{"formula": "Rb3SmTb2S6", "sg": "C2/m", "xc": "r2SCAN+rVV10 shifted to the HSE06 gap", "refractive index at long wavelengths": 2.16, "electronic permittivity": 4.65, "refractive index at 589 nm": 2.26, "birefringence at long wavelengths": 0.094, "birefringence at 589 nm": 0.119, "Abbe number": 15}
{"formula": "CsTl2PbBr5", "sg": "Immm, orthorhombic", "xc": "r2SCAN shifted to the HSE06 gap+SOC", "refractive index at long wavelengths": 2.12, "electronic permittivity": 4.49, "refractive index at 589 nm": 2.34, "birefringence at long wavelengths": 0.115, "birefringence at 589 nm": 0.144, "onset of direct absorption at 1 per μm [eV]": 2.34}
{"formula": "CrTiO3", "sg": "P1, triclinic", "xc": "r2SCAN+U shifted to the HSE06 gap", "refractive index at long wavelengths": 2.48, "electronic permittivity": 6.16, "refractive index at 589 nm": 3.13, "birefringence at long wavelengths": 0.141, "birefringence at 589 nm": 0.623, "onset of direct absorption at 1 per μm [eV]": 2.15}
{"formula": "C8H26O4Pt2", "sg": "P-1, triclinic", "xc": "r2SCAN+rVV10 shifted to the HSE06 gap", "refractive index at long wavelengths": 1.73, "electronic permittivity": 3.00, "refractive index at 589 nm": 1.76, "birefringence at long wavelengths": 0.021, "birefringence at 589 nm": 0.024, "Abbe number": 39}